Simulation summary

Formula, Symmetry, Case, Theory, Remark, Result
C2CoFeLa, No. 119, -, r2SCAN, -, average Bader volume per La atom 19.6 Å³; average Bader volume per Fe atom 9.1 Å³; average Bader volume per Co atom 9.4 Å³; average Bader volume per C atom 11.3 Å³
Al4AuCa2Pt5, No. 65, "ε = +1.5% along [001], all other strain components zero", r2SCAN, without LO-TO splitting, maximum zone-center phonon frequency (no LO-TO splitting) 402 cm⁻¹